Simulation summary

According to DFT (r2SCAN), Ti$_2$ZrCaO$_7$ (C2) has a nearest-neighbour Ti–O distance of 1.81 angstrom, a nearest-neighbour Zr–O distance of 2.06 angstrom and a nearest-neighbour Ca–O distance of 2.23 angstrom. According to DFT (r2SCAN), Zr$_4$CaO$_9$ (C2/m) has a hull distance of 102 meV per atom, an energy of cohesion of 7.19 eV atom⁻¹ and a mass density of 5.24 g/cm^3. At the r2SCAN+rVV10 shifted to the HSE06 gap level, UPbRb$_2$Te$_4$ (P2/m) shows a static refractive index n(0) of 2.61, an electronic part of the relative permittivity (ε$_{el}$) of 6.84, a refractive index n (λ = 589 nm) of 3.12, a birefringence Δn at long wavelengths of 0.298, a birefringence at 589 nm of 0.766 and a direct optical absorption onset E$_{onset}$ at 1 μm⁻¹ of 1.94 eV. At the DFT (r2SCAN) level, SnPdAs$_2$ (C2/m) shows a N(E$_F$) of 0.29 per eV per atom.